Simulation summary

Compound	Space group	Method	Remark	Result
RuScAcO6	P312	r2SCAN meta-GGA	-	E_hull 55 meV atom⁻¹; cohesive energy 5.96 eV/atom; DOS at the Fermi level 0.50 per eV per atom; band value of the electronic specific heat coefficient 10.62 mJ/(mol K²); crystallographic density D_x 6.03 g/cm³; ΔH_f (incl. SOC) -2.525 eV/atom
amorphous Ge50Sn15Sb5Te30	-	r2SCAN+rVV10	a learned potential made the glass	lattice vibrational entropy at 300 K 5.17 k_B per atom; zero-point vibrational energy (ZPVE) 23.5 meV atom⁻¹
BiSc4S2	Cmcm	r2SCAN meta-GGA	-	heat capacity at constant volume (50 K) 41.3 J/(mol K); heat capacity at constant volume (100 K) 94.5 J/(mol K); heat capacity at constant volume (200 K) 143.5 J/(mol K); heat capacity at constant volume (298 K) 158.9 J/(mol K); heat capacity at constant volume (600 K) 170.1 J/(mol K); heat capacity at constant volume (1000 K) 172.9 J/(mol K)
TiRhAl2	P-6m2	r2SCAN meta-GGA	-	standard entropy at 298.15 K 105.56 J/(mol K)